Computed values

Compound & Space group & System & Functional & Remark & Result \\
\hline
K$_{3}$PaPu$_{3}$Se$_{8}$ & #166 & - & r²SCAN+rVV10 & - & shortest Pa–Se distance 2.86 Å; shortest Pu–Se distance 2.93 Å; shortest K–Se distance 3.30 Å \\
AgGeSiP$_{3}$ & #8 & absolute temperature 300 K & DFT (r2SCAN) & - & third-order force as a percentage of the second-order force for classical thermal displacements 17; four-phonon scattering as a percentage of all scattering of heat-carrying phonons 11; Wigner coherence term as a percentage of total κ$_{L}$ 1 \\
Ca$_{3}$LaIr & #12 & - & DFT (r2SCAN) & - & elastic stiffness C11 55.4 GPa; elastic stiffness C12 14.3 GPa; elastic stiffness C13 21.0 GPa; elastic stiffness C22 47.8 GPa; elastic stiffness C23 17.2 GPa; elastic stiffness C33 48.3 GPa \\
Hf$_{4}$ZnO$_{2}$S & #187 & - & DFT (r2SCAN) & - & calculated band gap 0.00 eV \\
Pb3Se4 & C2/m & - & DFT (r2SCAN) & - & lowest ω$_{opt}$(Γ) (< 0 if imaginary) 34.38 cm^-1 \\
tungsten ditelluride/molybdenum sulfide selenide heterobilayer & - & - & r²SCAN+rVV10 with HSE06 band edges & - & E$_{c}$(WTe$_{2}$) - E$_{c}$(MoSeS) 0.694 eV \\
Au$_{2}$SbS$_{2}$ & #12 & - & r²SCAN+rVV10 & - & mean vibrational wavenumber of the Au sublattice 73 cm^-1; mean vibrational wavenumber of the Sb sublattice 107 cm^-1; mean vibrational wavenumber of the S sublattice 284 cm^-1 \\
KLiMgTe$_{2}$ & #119 & - & DFT-PBEsol & doubtful & κ$_{L}$ (⊥ c, 300 K) 1.051 W/m·K \\
Sr4HfZr3O12 & P-1 & at 300 K & DFT (r2SCAN) & - & κ$_{ph}$ 3.7 W/m·K; isotopically pure κ$_{ph}$ 3.7 W/m·K; phonon thermal conductivity for a grain size of 100 nm 2.8 W/m·K; thermal diffusivity due to phonons 1.5 mm²/s; volumetric heat capacity at constant volume 2.46 MJ/(m³ K); heat-capacity-weighted anharmonic linewidth (% of frequency) 3.0 \\
WO(AsO$_{4}$) & #15 & - & r²SCAN+U & - & formation enthalpy -1.74 eV atom⁻¹ \\
Ti$_{6}$Al$_{3}$C$_{2}$N & #8 & -2.4% (010) biaxial strain & DFT-PBEsol & - & calculated band gap 0.00 eV \\
ZrNi$_{6}$Si$_{4}$ & #187 & - & DFT (r2SCAN) & - & bulk elastic modulus 204 GPa \\
cuprite red copper oxide & - & Mn on the Cu site ($\mathrm{Mn_{Cu}}$) & r²SCAN with HSE06 band edges & further charges may be stable & ZPL position for hole capture by a center of charge 0 1.44 eV; Franck–Condon shift for hole capture at charge 0 0.09 eV; PL peak position for radiative hole capture by the 0 charge state 1.34 eV; photoluminescence linewidth at 300 K for recombination of a valence-band hole with the defect in charge state 0 0.16 eV \\
La$_{3}$NiC$_{4}$ & #12 & - & DFT (r2SCAN) & - & absorptive part of the interband relative permittivity at 3 eV 6.9; absorptive part of the interband relative permittivity at 5 eV 5.2 \\
InGeBr$_{3}$ & #63 & - & r²SCAN+rVV10 & - & electron effective mass 0.38 m_e \\
Ge & - & H migration by the interstitial mechanism, diamond-cubic, charge -1 & DFT (r2SCAN) & - & E$_{m}$ (3D) 0.60 eV \\
C$_{16}$H$_{14}$N$_{2}$O$_{4}$S & #2 & - & hybrid DFT (HSE06) & - & calculated band gap 3.15 eV \\
Y$_{6}$PtTe$_{3}$S$_{2}$ & #12 & - & r²SCAN+rVV10 & - & mean Bader effective charge Q$_{B}$ of Y 1.74 e; mean Bader effective charge Q$_{B}$ of Pt -2.82 e; mean Bader effective charge Q$_{B}$ of Te -1.44 e; mean Bader effective charge Q$_{B}$ of S -1.63 e \\
NiSb2 & Pnnm & - & DFT (r2SCAN) & - & ρλ product along the least favorable axis 16.8 ×10⁻¹⁶ Ω m² \\
CdBeSSe & #156 & - & DFT-PBEsol & - & elastic constant C$_{13}$ 43.27 GPa; elastic constant C$_{33}$ 154.9 GPa; elastic constant C$_{44}$ 21.04 GPa; ν (Hill average) 0.323; polycrystalline longitudinal elastic wave velocity v$_{l}$ 4.649 km/s; transverse wave speed c$_{T}$ in a polycrystalline solid 2.378 km/s \\
tungsten(III) fluoride & #12 & - & r²SCAN+rVV10 & - & lowest ω$_{opt}$(Γ) (< 0 if imaginary) 186.3 cm^-1 \\
K$_{4}$UO$_{2}$(PO$_{4}$)$_{2}$ & #137 & - & DFT (r2SCAN) & - & r.m.s. amplitude of thermal vibration of O along the c-axis at T = 298 K 0.133 Å; rms displacement of O perpendicular to c at 298 K 0.141 Å \\
lanthanum iron oxide & #99 & - & r²SCAN+U & - & La-site V$_{zz}$ 1.51 ×10²¹ V/m²; La quadrupolar asymmetry parameter η$_{Q}$ 0.00; La NQCC (absolute value) 7.53 MHz; frequency of the uppermost La NQR line 1.61 MHz; Fe-site V$_{zz}$ 0.26 ×10²¹ V/m²; Fe quadrupolar asymmetry parameter η$_{Q}$ 0.00 \\
C3H8INO2 & P21/c & - & r²SCAN+rVV10 & - & I NQCC (absolute value) 141 MHz; frequency of the uppermost I NQR line 37.5 MHz \\